Experimental results

- CeHg (B2, Pm-3m, Z = 1): volume of the unit cell (measured) 55.22 Å³
- CaAl4 (D1_3, I4/mmm, 10 atoms per cell): volume of the unit cell (measured) 209.5 Å³